| formula | symmetry | method | unit cell volume [Å³] | number of formula units Z | volume per atom [Å³] |
|---|---|---|---|---|---|
| Zr₅TiSn₂ | I4/mmm, #139 | HSE | 343.9 | 2 | 21.49 |